r²SCAN run on Zr5Ti7O24 (Pc) finished: unit cell volume = 772.6 Å³, number of formula units Z = 2
r²SCAN run on Li2PdSi2 (R-3m, No. 166) finished: unit cell volume (hexagonal axes, 15 atoms) = 235.5 Å³
SCAN0 run on NiAs-type magnesium telluride (P6_3/mmc, No. 194) finished: unit cell volume (4 atoms) = 103.1 Å³, volume per atom = 25.78 Å³
SCAN+rVV10 run on AuInSn (P6_3mc, No. 186) finished: unit cell volume = 141.2 Å³, number of formula units Z = 2, volume per atom = 23.54 Å³
SevenNet-l3i5 (machine-learned potential) run on Ga4AlP4As (R3m) finished: unit cell volume (hexagonal axes) = 639.4 Å³, number of atoms in the cell = 30
r²SCAN run on TaTiCo10 (Pmmm, No. 47) (remark: doubtful) finished: unit cell volume (Z = 1) = 138.7 Å³
PET-OMat-S (machine-learned potential) run on La2PdZn (P4/mmm, No. 123) finished: unit cell volume (4 atoms) = 103.6 Å³
LDA run on MoRu2Al (Fm-3m) finished: unit cell volume (16 atoms) = 217.7 Å³
PBE+D3(BJ) run on β-gallium monosulfide (P6_3/mmc, No. 194) finished: unit cell volume (8 atoms) = 172.5 Å³
r²SCAN run on luzonite Ga3AlAs4 (P-43m, No. 215) finished: unit cell volume = 182.3 Å³, number of atoms in the cell = 8
r²SCAN+rVV10 run on oxovanadium(V) phosphate (C2/m, No. 12) finished: unit cell volume = 342.4 Å³, number of formula units Z = 4, volume per atom = 12.23 Å³
r²SCAN run on HoCu4Pb (F-43m) finished: unit cell volume (24 atoms) = 386.9 Å³
r²SCAN+rVV10 run on MgFe3Cu2Al4 (P4/mmm, No. 123) finished: unit cell volume (10 atoms) = 128.5 Å³
r²SCAN run on TiSnGe4Si2O16 (Pmm2, No. 25) finished: unit cell volume = 226.4 Å³, number of atoms in the cell = 24
PET-OMat-S (machine-learned potential) run on RhCo4 (I4/mmm, No. 139) finished: unit cell volume (Z = 2) = 116.0 Å³
r²SCAN+U run on Zn3In2Te6 (R3, No. 146) finished: unit cell volume (hexagonal axes, 33 atoms) = 1065 Å³
r²SCAN+U run on lithium cobalt orthosilicate (Pc, No. 7) finished: unit cell volume (16 atoms) = 164.2 Å³, volume per atom = 10.26 Å³
r²SCAN run on Sn(BF4)F (P-1, No. 2) finished: unit cell volume = 196.0 Å³, number of atoms in the cell = 14
MS2 run on NaSrSb (F-43m, No. 216) finished: unit cell volume (12 atoms) = 441.2 Å³
OFR2 run on Sr2NiAl (R3m, No. 160) finished: unit cell volume (hexagonal axes) = 380.0 Å³, number of formula units Z = 3
PET-MAD-S 1.6 (machine-learned potential) run on Al3Se2S (C2/c, No. 15) finished: unit cell volume (24 atoms) = 449.8 Å³
HSE run on Sc7AlN8 (I4/mmm, No. 139) finished: unit cell volume (32 atoms) = 351.5 Å³
r²SCAN run on Cs2NaAcF6 (Fm-3m, No. 225) finished: unit cell volume (40 atoms) = 826.4 Å³
HSE03 run on ScAgCd2 (Fm-3m, No. 225) finished: unit cell volume = 321.8 Å³, number of atoms in the cell = 16